Simulation summary

According to r²SCAN with HSE06 band edges, In on Cd's site in CdZn3Se4 (P-43m) (in the growth that favours it most) has a defect formation energy at mid-gap of -0.25 eV. According to r²SCAN with HSE06 band edges, the Cl_O defect in AgSnO(PO4) (C2/c, No. 15) (site 4e at 0 0.08 0.25, in equilibrium with the phases into which the crystal would decompose) (remark: further charges may be stable) has a defect formation energy at mid-gap of 3.03 eV. At the r²SCAN with HSE06 band edges level, C on P's site in FeSi4P4 (P1) (site 1a at 0.76 0.64 0.56, in the growth that favours it most) (remark: further charges may be stable) shows a defect formation energy at mid-gap of 1.50 eV. According to r²SCAN with HSE06 band edges, the Te_i defect in Cu2TiTe3 (C2/m, No. 12) (in the growth that favours it most) (remark: further charges may be stable) has a defect formation energy at mid-gap of 2.10 eV. At the r²SCAN with HSE06 band edges level, the v_O defect in M-YTaO4 (site 8f at 0.24 0.47 0.21, in the growth that favours it most) shows a defect formation energy at mid-gap of 0.13 eV. At the r²SCAN with HSE06 band edges level, the Si_i defect in 4H-SiC (in the growth that favours it most) (remark: further charges may be stable) shows a defect formation energy at mid-gap of 8.07 eV. At the r²SCAN with HSE06 band edges level, Cl on O's site in NaCa2IO6 (P21/c) (site 4e at 0.26 0.73 0.43, in equilibrium with the phases into which the crystal would decompose) shows a defect formation energy at mid-gap of 3.05 eV. At the r²SCAN+rVV10 with HSE06 band edges level, the v_Ag defect in BaAgScSe3 (P21/m, No. 11) (in the growth that favours it most) shows a defect formation energy at mid-gap of 0.12 eV. At the r²SCAN with HSE06 band edges level, the Li_Zn defect in ZnPdF6 (R-3, No. 148) (in the growth that favours it most) (remark: further charges may be stable) shows a defect formation energy at mid-gap of 0.83 eV. At the r²SCAN with HSE06 band edges level, Sr on In's site in Sr2In2O5 (C2/m) (in the growth that favours it most) (remark: further charges may be stable) shows a defect formation energy at mid-gap of 0.76 eV. According to r²SCAN with HSE06 band edges, the Co_Ga defect in ordered Ga0.5Al1.5O3 (R-3, No. 148) (in the growth that favours it most) has a defect formation energy at mid-gap of 0.19 eV. At the r²SCAN with HSE06 band edges level, the Ce_Ca defect in Ca2Zr3O8 (C2/m, No. 12) (in the growth that favours it most) (remark: further charges may be stable) shows a defect formation energy at mid-gap of -1.82 eV. At the r²SCAN+rVV10 with HSE06 band edges level, the N_Te defect in sulvanite-type Cu3VTe4 (P-43m, No. 215) (in the growth that favours it most) shows a defect formation energy at mid-gap of 2.02 eV. At the r²SCAN with HSE06 band edges level, the H_i defect in CoP2 (P21/c, No. 14) (in the growth that favours it most) shows a defect formation energy at mid-gap of 1.46 eV. According to r²SCAN+rVV10 with HSE06 band edges, the Hg_Cd defect in HgCd2SeS2 (Cmc21, No. 36) (in the growth that favours it most) has a defect formation energy at mid-gap of 0.05 eV. According to r²SCAN with HSE06 band edges, the N_i defect in Hf2N2S (P-3m1, No. 164) (in the growth that favours it most) has a defect formation energy at mid-gap of 3.83 eV. At the r²SCAN+rVV10 with HSE06 band edges level, the H_i defect in ordered AgGaTe0.5Se1.5 (C2, No. 5) (in the growth that favours it most) shows a defect formation energy at mid-gap of 1.56 eV. According to r²SCAN+rVV10 with HSE06 band edges, the Cd_i defect in ordered Mg0.5Cd0.5Te (Pmn21, No. 31) (in the growth that favours it most) (remark: further charges may be stable) has a defect formation energy at mid-gap of 1.51 eV. At the r²SCAN+rVV10 with HSE06 band edges level, the Sn_Sb defect in Mg3Sb2 (P-3m1, No. 164) (in the growth that favours it most) shows a defect formation energy at mid-gap of 0.51 eV. At the r²SCAN with HSE06 band edges level, the Sb_Se defect in Na2Se3 (Pnma, No. 62) (site 4c at 0.38 0.25 0.2, in the growth that favours it most) shows a defect formation energy at mid-gap of 1.24 eV. According to r²SCAN with HSE06 band edges, the Al_Ge defect in ordered Ge0.25Si0.75 (P-4m2, No. 115) (in the growth that favours it most) has a defect formation energy at mid-gap of 0.72 eV. At the r²SCAN with HSE06 band edges level, the Sn_Sr defect in SrSnTeO6 (P312, No. 149) (in the growth that favours it most) (remark: further charges may be stable) shows a defect formation energy at mid-gap of 2.34 eV. At the r²SCAN+rVV10 with HSE06 band edges level, the v_O defect in C16H10Cl4O6Zn (P-1, No. 2) (site 2i at 0.17 0.54 0.57, in equilibrium with the phases into which the crystal would decompose) (remark: Its formation energy is below zero at every Fermi level, so either the crystal takes up this defect in bulk, or a competing phase that would limit it isn't listed) shows a defect formation energy at mid-gap of -0.32 eV. At the r²SCAN with HSE06 band edges level, the v_S defect in BaCu6Ge2S8 (Pbcm, No. 57) (site 4d at 0.42 0.77 0.25, in the growth that favours it most) (remark: further charges may be stable) shows a defect formation energy at mid-gap of 0.89 eV.